r2SCAN+D3(BJ) gives zinc-blende ZnS (space group F-43m) a unit cell volume (8 atoms) of 153.9 Å³.
PET-OMat-S (machine-learned potential) predicts that Mo5RuCuAl (space group Pmm2) has a unit cell volume of 118.5 Å³, a number of formula units Z of 1 and a volume per atom of 14.82 Å³.
PBEsol gives VO2 (space group P21/c) a unit cell volume (Z = 4) of 108.3 Å³.
r2SCAN gives Cu3ScS4 (space group I-42m) a unit cell volume of 307.5 Å³ and a number of atoms in the cell of 16.
r2SCAN predicts that BeZnGe2Sb4 (space group I-42m) has a unit cell volume (Z = 2) of 429.4 Å³.
HSE06 gives K3SbO4 (space group P2/c) a unit cell volume (Z = 2) of 261.3 Å³.
r2SCAN gives K2SrNb6Cl18 (space group R-3) a unit cell volume (hexagonal axes) of 1998 Å³ and a number of formula units Z of 3.
PBE+D3(BJ) gives SbVTe4 (space group P-6m2) a unit cell volume of 160.3 Å³ and a number of formula units Z of 1.
PBE gives SnGe4Pb (space group P2_1) a unit cell volume (Z = 2) of 353.0 Å³.
PET-OMat-S (machine-learned potential) gives CsCl-type BePd a unit cell volume of 22.57 Å³ and a number of formula units Z of 1.
MACE-MPA-0 (machine-learned potential) predicts that SbAl2P3 (space group P3m1) has a unit cell volume of 140.6 Å³ and a number of formula units Z of 1.
r2SCAN gives Zr5VSb2 (space group I4/mcm) a unit cell volume (Z = 4) of 696.0 Å³.
Stillinger-Weber (force field) predicts that ordered CdS0.5Se0.5 (space group Cm) has a unit cell volume of 419.7 Å³ and a number of atoms in the cell of 16.
HSE06 predicts that anti-Ruddlesden–Popper Ca4As2O (space group I4/mmm) has a unit cell volume of 318.8 Å³ and a number of formula units Z of 2.
PET-OMat-S+D3(BJ) (machine-learned potential) gives SbSeBr (antimony selenide bromide) (space group Pnma) a unit cell volume (Z = 4) of 339.0 Å³.
r2SCAN predicts that WSO6 (space group Cmmm) has a unit cell volume (48 atoms) of 571.1 Å³ and a volume per atom of 11.90 Å³.
PBEsol gives BaSrZr2O6 (space group Pmm2) a unit cell volume of 143.8 Å³, a number of formula units Z of 1 and a volume per atom of 14.38 Å³.
AM05 gives PtAu (space group R-3m) a unit cell volume (hexagonal axes, Z = 3) of 94.93 Å³.
PBEsol predicts that CsAu3Te2 (space group P-3m1) has a unit cell volume of 196.8 Å³, a number of atoms in the cell of 6 and a volume per atom of 32.80 Å³.
r2SCAN gives BaAg(CN)3 (space group P4/nmm) a unit cell volume of 303.5 Å³ and a number of atoms in the cell of 16.
PBE+D3(BJ) gives wurtzite aluminium arsenide a unit cell volume of 92.57 Å³ and a number of formula units Z of 2.
r2SCAN+rVV10 predicts that Cs3TiS4 (space group Pmm2) has a unit cell volume (Z = 2) of 526.6 Å³ and a volume per atom of 32.91 Å³.
r2SCAN predicts that wolframite-type manganese(II) molybdate has a unit cell volume of 135.1 Å³, a number of atoms in the cell of 12 and a volume per atom of 11.26 Å³.
r2SCAN predicts that Mg2InB3 (space group P-6m2) has a unit cell volume (Z = 2) of 155.2 Å³ and a volume per atom of 12.93 Å³.
PBEsol gives PtNi2Ge4 (space group R-3m) a unit cell volume (hexagonal axes, 21 atoms) of 317.3 Å³.
PET-OMat-S (machine-learned potential) predicts that CsTl2TaSe4 (space group I-42m) has a unit cell volume of 584.0 Å³ and a number of atoms in the cell of 16.
r2SCAN gives La5YAu4Ag2 (space group I4mm) a unit cell volume of 636.3 Å³ and a number of formula units Z of 2.
r2SCAN predicts that Y3Ru4Bi (space group C2/m) has a unit cell volume (16 atoms) of 305.2 Å³ and a volume per atom of 19.07 Å³.
r2SCAN+rVV10 gives Hg3CdS4 (space group Pmn2_1) a unit cell volume of 407.5 Å³ and a number of formula units Z of 2.
r2SCAN predicts that Mg5SnO4(BO3)2 (space group C2/m) has a unit cell volume of 1416 Å³ and a number of atoms in the cell of 144.
rVV10 gives MoTeS4 (space group P2/m) (remark: doubtful: it relaxed to a cell whose proportions differ from the given one's by over 8%) a unit cell volume (6 atoms) of 135.9 Å³.
MACE-MPA-0 (machine-learned potential) gives Ge2ZrSiO6 (space group Pmm2) a unit cell volume of 129.7 Å³, a number of formula units Z of 1 and a volume per atom of 12.97 Å³.